DFT-PBEsol predicts that Ba₄SbSe₂Br [I4/mmm, no. 139] has a unit cell volume (Z = 2) of 598.9 Å³ and a volume per atom of 37.43 Å³.
HSE06+D3 gives AuGaSe₂ [Ibam, no. 72] a unit cell volume of 375.3 Å³, a number of formula units Z of 4 and a volume per atom of 23.45 Å³.
hybrid DFT (HSE06) predicts that Fe6PtNi2 [P-3m1] has a unit cell volume (9 atoms) of 115.0 Å³ and a volume per atom of 12.78 Å³.
DFT (r2SCAN) predicts that Y2AlSi2 [Immm] has a unit cell volume (10 atoms) of 203.6 Å³ and a volume per atom of 20.36 Å³.
DFT (r2SCAN) gives Ba₂MgF₆ [P-3m1, no. 164] a unit cell volume (9 atoms) of 128.4 Å³.
DFT-PBE gives SrPbZrSnO₆ [I-4, no. 82] a unit cell volume of 281.2 Å³, a number of formula units Z of 2 and a volume per atom of 14.06 Å³.
DFT-PBEsol gives AuNiPdSn [P3m1] a unit cell volume of 66.18 Å³ and a number of formula units Z of 1.
PET-MAD-S 1.6 (machine-learned potential) gives Ga2AlPAs2 [P3m1] a unit cell volume (6 atoms) of 132.0 Å³.
EAM (force field) predicts that CoPtPd₂ [Pmm2, no. 25] has a unit cell volume (Z = 1) of 55.34 Å³.
SevenNet-0 (machine-learned potential) gives NbTa5Mo6 [Immm] a unit cell volume (Z = 2) of 406.7 Å³.
hybrid DFT (HSE06) gives HfAsSb [P4/nmm] a unit cell volume of 131.6 Å³ and a number of formula units Z of 2.
r2SCAN+rVV10 gives Th₃Sn₂N₂ [C2/m, no. 12] a unit cell volume of 345.2 Å³ and a number of formula units Z of 2.
HSE06+D3 gives Ag₂RhSiSe₅ [P-1, no. 2] a unit cell volume (Z = 4) of 757.8 Å³ and a volume per atom of 21.05 Å³.
SevenNet-l3i5 (machine-learned potential) predicts that Rb₂PtO₂ [Immm, no. 71] has a unit cell volume of 196.6 Å³ and a number of atoms in the cell of 10.
PBE+D3(BJ) predicts that CdMgAsCl [P-6m2] has a unit cell volume of 100.1 Å³ and a number of formula units Z of 1.
DFT (r2SCAN) predicts that Pd₄AuAgSn₄ [Pm, no. 6] has a unit cell volume of 194.8 Å³ and a number of atoms in the cell of 10.
DFT-PBE gives ReIr3 [Pm-3m] a unit cell volume of 58.12 Å³ and a number of atoms in the cell of 4.
PET-OMat-S (machine-learned potential) gives CoPtNi₄ [Pm, no. 6] a unit cell volume of 70.52 Å³ and a number of atoms in the cell of 6.
DFT (r2SCAN) gives Ga5AlAs6 [P3m1] a unit cell volume of 273.4 Å³ and a number of atoms in the cell of 12.
r2SCAN+D3(BJ) predicts that Sr2BaCaMg2P2As2 [Cm] has a unit cell volume of 550.9 Å³, a number of formula units Z of 2 and a volume per atom of 27.55 Å³.
r2SCAN+rVV10 predicts that P₃BrCl₁₄ [I4/m, no. 87] has a unit cell volume of 906.1 Å³ and a number of atoms in the cell of 36.
PET-OMat-S (machine-learned potential) gives ferroelectric LiTaO3 [R3c] a unit cell volume (hexagonal axes) of 324.7 Å³ and a number of atoms in the cell of 30.
r2SCAN+rVV10 predicts that VOF₂·H₂O [Pc, no. 7] has a unit cell volume of 134.4 Å³ and a number of atoms in the cell of 14.
DFT (r2SCAN) predicts that CsCO [I4/mmm, no. 139] has a unit cell volume (Z = 4) of 258.0 Å³.